DFT results

crystal & symmetry & theory & remark & energy of mixing from CaTlSeCl and CaTlSCl in the R3m structure [meV/atom] \\
\hline
Ca3Tl3SeS2Cl3 & Cm & HSE06 & doubtful: it includes the strain energy of another functional's geometry & -0.339 \\